Simulation summary

DFT (LDA) run on intermetallic WMoRu2 [P4/mmm, no. 123] finished: electronic density of states near the Fermi level (within about 0.2 eV) = 0.972 states/eV per atom, Fermi velocity averaged over the Fermi surface = 5.445 10⁵ m/s
DFT (r2SCAN) run on gold indium antimonide Au6InSb [I4/mmm, no. 139] finished: G = 20.7 GPa, Young's modulus = 58.5 GPa, negative ratio of transverse to axial strain = 0.41, volumetric mass density = 15.2 g cm⁻³, B = 107 GPa, universal anisotropy factor AU = 2.0
DFT (r2SCAN) run on scandium selenide Sc2Se [Cmcm, no. 63] finished: absorption cross section per particle volume (C_abs/V) for a small sphere immersed in water, 400 to 700 nm = 20 μm²/μm³, absorption cross section per particle volume (C_abs/V) for a small sphere immersed in water, 700 to 1350 nm = 6.7 μm²/μm³
DFT (LDA) run on vanadium copper nitride V3CuN [Pm-3m, no. 221] finished: E_form = -0.64 eV per atom
SCAN run on strontium boride SrB6 [Pm-3m, no. 221] finished: E_form = -0.50 eV per atom [observed: formation enthalpy -50.4 kcal/mol (298 K)]
MS-B86bl run on Sc3Se2S [Immm, no. 71], (0 0 1) surface plane, d_slab = 5.7 Å finished: work function = 2.83 eV
DFT (r2SCAN) run on SrNdCuS3 [Pnma] finished: number of 5d electrons per neodymium atom in filled states = 1.9, number of 3d electrons per copper atom in filled states = 9.7, centre of gravity of the occupied Cu 3d states with respect to the top of the valence band = -1.72 eV, number of 3p electrons per sulfur atom in filled states = 5.0, centre of gravity of the occupied S 3p states with respect to the top of the valence band = -2.73 eV
DFT (PBEsol) run on intermetallic FeCuIr4Al8 [Pmmm, no. 47] finished: electronic density of states near the Fermi level (within about 0.4 eV) = 0.409 states/eV per atom, ΔE_mix vs. P4/mmm FeIr2Al4 and P4/mmm CuIr2Al4 = -0.045 meV/atom
DFT (r2SCAN) run on YTi4Ir5 [P4/mmm] finished: total ms (with SOC) = 0.62 μB per formula unit
DFT (r2SCAN) run on Cd4HgSSeTe3 [Cm, no. 8] finished: E_form = -0.56 eV per atom
DFT (r2SCAN) run on Ir2PdSn4 [R-3m] finished: calculated bandgap = 0.00 eV
r2SCAN+rVV10 run on indium selenide In2Se [C2/m, no. 12] finished: unscreened free-carrier plasma energy ħω_p = 3.50 eV, unscreened plasma energy (minimum over polarisation directions) = 3.31 eV, energy of the lowest plasmon mode = 13.23 eV, solar absorptance of an opaque sample = 47 %, light transmittance τv of a 10 nm layer = 17 %, width of the photon-energy range with hyperbolic dispersion = 0.00 eV